* rhombohedral TmIr₃Ge₇ (R3̄c): r2SCAN mean absorption cross section per unit volume of a small sphere in water at wavelengths from 400 to 700 nm 7.3 μm² per μm³